Simulation summary

Crystal; Symmetry; Functional; Calculated electronic band gap [eV]
americium zirconium oxide Am₂Zr₇O₁₆; R3̄, No. 148; r2SCAN meta-GGA; 0.28